DFT results

MgRhAl5 (P4/mmm, #123) by r2SCAN meta-GGA -> field gradient Vzz (Mg) 0.21 ×10²¹ V/m², field gradient's asymmetry (Mg) 0.00, quadrupole coupling size (Mg) 1.01 MHz, highest NQR line (Mg) 0.302 MHz, field gradient Vzz (Rh) 2.95 ×10²¹ V/m², field gradient's asymmetry (Rh) 0.00